Computed values

ZnAg₂P₂O₇ (#136), gap: own, wavelength: 486, thickness: 500 | r²SCAN with independent particles and r²SCAN's gap, at 486 nm | index of refraction at λ = 486 nm (if hν is below the direct bandgap): 1.82 | birefringence at 486 nm (if below the direct band gap): 0.017